Computed values

[DFT-r2SCAN] Sr2Rh4PtB4 [Fmmm]: unit cell volume (Z = 4) = 633.2 Å³
[DFT-PBE] Na2AgSbO4 [P-6m2]: volume of the conventional unit cell = 124.4 Å³, number of formula units Z = 1
[DFT-r2SCAN] Mg3ZnO4 [I-42m]: unit cell volume = 189.0 Å³, number of formula units Z = 2
[MACE-MPA-0 (machine-learned potential)] LaH3O3 [P6_3/m]: conventional cell volume = 145.5 Å³, number of formula units Z = 2
[SCAN] Mo2S3 (dimolybdenum trisulfide) [P2_1/m]: unit-cell volume (10 atoms) = 166.1 Å³
[DFT-r2SCAN] Hf2ZnN [Cmcm]: unit cell volume = 239.4 Å³, number of atoms in the cell = 16
[MACE-MPA-0 (machine-learned potential)] TiSnN2H2 [P4mm]: volume of the unit cell = 64.87 Å³, number of formula units Z = 1
[DFT-r2SCAN] ScZr2Si2 [P4/mbm]: cell volume V (10 atoms) = 188.0 Å³
[DFT-r2SCAN] BaIn6 [P4/nbm]: unit cell volume = 418.2 Å³, number of atoms in the cell = 14
[r²SCAN+SOC] InB3N2As2 [P3m1]: volume of the unit cell = 99.05 Å³, number of formula units Z = 1
[DFT-HSE06] CuAlSeS [Pmm2]: unit cell volume (Z = 1) = 80.72 Å³
[EAM (force field)] Fe2CoNi [P2/m]: volume of the conventional unit cell (Z = 1) = 45.72 Å³
[DFT-PBEsol] La2Rh4IrAs3 [P-4m2]: volume of the conventional unit cell (10 atoms) = 182.0 Å³, volume per atom = 18.20 Å³
[DFT-r2SCAN] NaBa2IO6 [Fm-3m]: volume of the conventional unit cell (Z = 4) = 578.8 Å³
[DFT-r2SCAN] CaWS4 [I4_1/a]: unit cell volume (Z = 4) = 585.8 Å³
[MACE-MPA-0 (machine-learned potential)] Ni2CuIn [P4/mmm]: unit cell volume = 53.65 Å³, number of atoms in the cell = 4, volume per atom = 13.41 Å³
[MACE-MPA-0 (machine-learned potential)] Rb2Pt3S4 [Fmmm] (remark: doubtful: it relaxed to a cell whose proportions differ from the given one's by over 8%): volume of the unit cell = 964.9 Å³, number of atoms in the cell = 36, volume per atom = 26.80 Å³
[PET-OMAD-S (machine-learned potential)] BaLuCuS3 [Cmcm]: volume of the conventional unit cell = 519.2 Å³, number of atoms in the cell = 24
[DFT-HSE06] Cs3RbK2P2 [P3m1]: cell volume V = 332.0 Å³, number of formula units Z = 1
[DFT-HSE06] La2ZnNiO6 [R-3]: conventional cell volume (hexagonal axes, Z = 3) = 344.0 Å³, volume per atom = 11.47 Å³
[DFT-r2SCAN] SrReN3 [C2/c]: cell volume = 675.6 Å³, number of formula units Z = 8
[DFT-PBEsol] FeMoSi2 [P2_1]: unit cell volume = 100.7 Å³, number of formula units Z = 2
[optB88-vdW] PbTiO3 [P4mm]: unit cell volume = 64.85 Å³, number of atoms in the cell = 5, volume per atom = 12.97 Å³
[DFT-r2SCAN] Ca3Sb2 (calcium antimonide) [Pnma]: volume of the unit cell (20 atoms) = 645.4 Å³